{"compound": "hexagonal CuLaP", "space_group": "No. 194", "method": "GGA-PBEsol", "lowest ω_opt(Γ) (< 0 if imaginary) [cm-1]": 107.2, "e-ph resistivity at room temperature (I ∥ ab) [μΩ·cm]": 41.27, "c-axis resistivity due to electron-phonon scattering at room temperature [μΩ·cm]": 90.22, "electron-phonon mass enhancement parameter λ": 0.459, "electron MFP at room temperature [nm]": 3.016}
{"compound": "orthorhombic SnMn2Te4", "space_group": "No. 65", "method": "PET-OMat-S (machine-learned potential)", "remark": "not the ground state", "lowest ω_opt(Γ) (< 0 if imaginary) [cm-1]": 40.99}
{"compound": "Sc4HfCu", "space_group": "P4/mmm", "method": "GGA-PBEsol", "lowest ω_opt(Γ) (< 0 if imaginary) [cm-1]": 57.23, "e-ph resistivity at room temperature (I ∥ ab) [μΩ·cm]": 71.95, "c-axis resistivity due to electron-phonon scattering at room temperature [μΩ·cm]": 158.6, "electron-phonon mass enhancement parameter λ": 0.692, "electron MFP at room temperature [nm]": 2.018}
{"compound": "triclinic BiSb3P4S4", "space_group": "No. 1", "method": "r2SCAN+D3(BJ)", "lowest ω_opt(Γ) (< 0 if imaginary) [cm-1]": 33.62}
{"compound": "MoPt4", "space_group": "I4/m", "system": "+1% biaxial strain in the (001) plane, other dimensions held", "method": "HSE", "lowest ω_opt(Γ) (< 0 if imaginary) [cm-1]": 108.0}
{"compound": "orthorhombic PF3", "space_group": "No. 40", "system": "1 GPa", "method": "DFT-LDA", "lowest ω_opt(Γ) (< 0 if imaginary) [cm-1]": 57.47}
{"compound": "tetragonal TaZrSi", "space_group": "No. 129", "method": "GGA-PBEsol", "lowest ω_opt(Γ) (< 0 if imaginary) [cm-1]": 132.2, "e-ph resistivity at room temperature (I ∥ ab) [μΩ·cm]": 12.23, "c-axis resistivity due to electron-phonon scattering at room temperature [μΩ·cm]": 35.64, "electron-phonon mass enhancement parameter λ": 0.234, "electron MFP at room temperature [nm]": 11.04}
{"compound": "Heusler GaMnCo2", "system": "uniaxial strain ∥ [111]: +1.5%", "method": "GGA-PBEsol", "lowest ω_opt(Γ) (< 0 if imaginary) [cm-1]": 222.1}
{"compound": "monoclinic ScBrI2", "space_group": "No. 12", "system": "6 GPa", "method": "MACE-MPA-0+D3(BJ) (machine-learned potential)", "lowest ω_opt(Γ) (< 0 if imaginary) [cm-1]": 35.72}
{"compound": "orthorhombic BeCd4Se2Te3", "space_group": "No. 44", "method": "PET-OMat-S (machine-learned potential)", "lowest ω_opt(Γ) (< 0 if imaginary) [cm-1]": 29.99}
{"compound": "tetragonal PbGe3", "space_group": "No. 122", "system": "keeping the SnGe3 lattice", "method": "PET-OMAD-S (machine-learned potential)", "lowest ω_opt(Γ) (< 0 if imaginary) [cm-1]": 30.26}
{"compound": "CrB-type YGe", "space_group": "Cmcm", "system": "-3.6% uniaxial strain along [100]", "method": "GGA-PBEsol", "lowest ω_opt(Γ) (< 0 if imaginary) [cm-1]": 110.4}
{"compound": "cubic SnAgCa2", "space_group": "No. 225", "method": "PET-OMAD-S (machine-learned potential)", "lowest ω_opt(Γ) (< 0 if imaginary) [cm-1]": 52.10}
{"compound": "Lu2BiSbO6", "space_group": "R3", "system": "-1% biaxial strain in the (0001) plane", "method": "r²SCAN", "lowest ω_opt(Γ) (< 0 if imaginary) [cm-1]": 51.93, "mean high-frequency relative permittivity": 4.150, "static refractive index n(0) averaged over directions": 2.037, "double refraction (n_e − n_o)": -0.046}
{"compound": "cubic MnSb2", "space_group": "No. 205", "method": "r²SCAN", "lowest ω_opt(Γ) (< 0 if imaginary) [cm-1]": 54.93}
{"compound": "monoclinic GaInCdSe2Te2", "space_group": "No. 5", "system": "4 GPa", "method": "r²SCAN", "lowest ω_opt(Γ) (< 0 if imaginary) [cm-1]": 48.71, "mean high-frequency relative permittivity": 7.903, "static refractive index n(0) averaged over directions": 2.811}
{"compound": "tetragonal TiGeO4", "space_group": "No. 119", "system": "-3.6% (110) biaxial strain, out-of-plane dimension fixed", "method": "SG4", "lowest ω_opt(Γ) (< 0 if imaginary) [cm-1]": 182.6, "mean high-frequency relative permittivity": 5.176, "static refractive index n(0) averaged over directions": 2.275}
{"compound": "orthorhombic YNaSeTe", "space_group": "No. 24", "system": "+1.6% biaxial strain parallel to (001)", "method": "GGA-PBEsol", "lowest ω_opt(Γ) (< 0 if imaginary) [cm-1]": 46.38, "mean high-frequency relative permittivity": 6.343, "static refractive index n(0) averaged over directions": 2.518}
{"compound": "rhombohedral Sn2Si2Ge", "space_group": "No. 160", "system": "uniaxial strain ∥ [0001]: -0.8%", "method": "GGA-PBEsol", "lowest ω_opt(Γ) (< 0 if imaginary) [cm-1]": 34.77}
{"compound": "tetragonal Sn3Ge2Si", "space_group": "No. 119", "method": "SevenNet-0 (machine-learned potential)", "lowest ω_opt(Γ) (< 0 if imaginary) [cm-1]": 48.50}
{"compound": "Ir3Pd3Ge2Si", "space_group": "Amm2", "method": "MACE-MPA-0 (machine-learned potential)", "lowest ω_opt(Γ) (< 0 if imaginary) [cm-1]": 33.28}
{"compound": "cubic Zn12Mn", "space_group": "No. 204", "system": "keeping the MnAl12 lattice", "method": "r²SCAN", "remark": "doubtful", "lowest ω_opt(Γ) (< 0 if imaginary) [cm-1]": 48.00}
{"compound": "tetragonal AlCoGe", "space_group": "No. 129", "system": "-1% biaxial strain parallel to (110)", "method": "GGA-PBEsol", "lowest ω_opt(Γ) (< 0 if imaginary) [cm-1]": 141.3}
{"compound": "monoclinic Hf3Sr2O8", "space_group": "No. 12", "system": "1.5 GPa", "method": "GGA-PBEsol", "lowest ω_opt(Γ) (< 0 if imaginary) [cm-1]": 86.76, "mean high-frequency relative permittivity": 3.844, "static refractive index n(0) averaged over directions": 1.961}